Calculated properties

InGa2As3 [P3m1] by optB88-vdW -> conventional cell volume (6 atoms) 156.8 Å³
NiAgCu$_{2}$ [P2/m] by DFT-PBEsol -> unit cell volume (Z = 1) 49.81 Å³
BaGdGe$_{2}$ [Cmcm] by DFT-r2SCAN -> volume of the conventional unit cell 456.0 Å³, number of atoms in the cell 16
SnF$_{2}$Br$_{2}$ [Cmmm] by rVV10 -> unit cell volume 281.9 Å³, number of atoms in the cell 10
zinc-blende SnC [F$\bar{4}$3m] by LAK -> unit-cell volume (Z = 4) 133.0 Å³, volume per atom 16.62 Å³
wurtzite AlN [P6$_{3}$mc] by DFT-PBEsol -> unit cell volume (Z = 2) 41.85 Å³, volume per atom 10.46 Å³
TiCo$_{2}$Al$_{3}$ [P4/mmm] by DFT-PBEsol -> unit cell volume (6 atoms) 76.39 Å³
Pt$_{3}$Bi$_{4}$Te$_{2}$ [P31m] by DFT-PBEsol -> unit-cell volume (Z = 1) 233.5 Å³, volume per atom 25.95 Å³
IrVO$_{4}$ [P2$_{1}$2$_{1}$2] by DFT-r2SCAN -> cell volume V (12 atoms) 118.3 Å³, volume per atom 9.860 Å³
Ba$_{4}$InSbO$_{8}$ [Cmmm] by DFT-r2SCAN -> unit cell volume 464.5 Å³, number of formula units Z 2, volume per atom 16.59 Å³
Cu$_{2}$PbO$_{2}$ [C2/c] by SevenNet-0 (machine-learned potential) -> unit-cell volume (20 atoms) 309.7 Å³, volume per atom 15.49 Å³
Ga$_{2}$AlP$_{2}$As [I4/mmm] by PBEsol+D3(BJ) -> volume of the conventional unit cell (12 atoms) 199.5 Å³
K$_{4}$Lu$_{6}$CdO$_{12}$ [P2/m] by DFT-HSE06 -> cell volume (Z = 1) 348.9 Å³
Cu$_{7}$Al [Fm$\bar{3}$m] by r2SCAN+SOC -> volume of the conventional unit cell (32 atoms) 376.8 Å³
3R beta-CuCNS by WC -> volume of the unit cell (hexagonal axes, Z = 3) 204.0 Å³, volume per atom 17.00 Å³
TlHgCl$_{3}$ [Pnma] by DFT-HSE06 -> volume of the unit cell (Z = 4) 633.0 Å³
Mg$_{2}$MnGaN$_{4}$ [Pmn2$_{1}$] by DFT-PBEsol -> unit-cell volume (16 atoms) 186.5 Å³
CdZnS$_{2}$ [R3m] by PET-MAD-S 1.6 (machine-learned potential) -> unit cell volume (hexagonal axes) 268.4 Å³, number of formula units Z 3, volume per atom 22.37 Å³
GdMnFe [Imma] by DFT-r2SCAN -> volume of the conventional unit cell 224.0 Å³, number of atoms in the cell 12
LiMnAs [P4/nmm] by MACE-MPA-0 (machine-learned potential) (remark: not the ground state) -> volume of the unit cell 98.27 Å³, number of formula units Z 2, volume per atom 16.38 Å³
KEuS2 [R-3m] by DFT-r2SCAN -> unit cell volume (hexagonal axes, 12 atoms) 328.6 Å³, volume per atom 27.38 Å³
ordered In$_{0.25}$Ga$_{0.25}$Al$_{0.5}$P$_{0.75}$Sb$_{0.25}$ [Cm] by PET-OMat-S (machine-learned potential) -> cell volume (16 atoms) 386.8 Å³, volume per atom 24.17 Å³
full-Heusler Ru$_{2}$TiSi by vdW-DF-cx -> volume of the conventional unit cell 210.6 Å³, number of formula units Z 4
SnCuO$_{2}$ [P4mm] by PBE+D3(BJ) -> volume of the conventional unit cell 62.52 Å³, number of formula units Z 1